Simulation summary

| Formula | Space group | Functional | Result |
|---|---|---|---|
| trigonal RbScHgBr6 | P312, no. 149 | PBEsol | bulk modulus B_0 13 GPa |
| orthorhombic Co3Ni13 | Amm2, no. 38 | r2SCAN | elastic constant C11 358 GPa; elastic constant C12 131 GPa; elastic constant C13 166 GPa; elastic constant C22 389 GPa; elastic constant C23 139 GPa; elastic constant C33 362 GPa |